crystal; space group; method; net moment [μB per formula unit]
Pd8Pt3Au; #2; DFT (r2SCAN); 4.36